Calculated properties

At the r²SCAN+D4 level, SiSeS in P2<sub>1</sub>/c, #14 shows a density of 3.05 g/cm³ and an energy above competing phases of 5 meV/atom. As measured, SiSeS (phase not stated) has a density of 2.63 g/cm³ (orthorhombic, shock-synthesised).
At the DFT-r2SCAN level, Ag3PdGaO4 in P2/m shows a density of 7.84 g/cm³, an energy above competing phases of 40 meV/atom, a cohesive energy of 3.78 eV/atom and a states at Fermi level of 0.12 per eV per atom.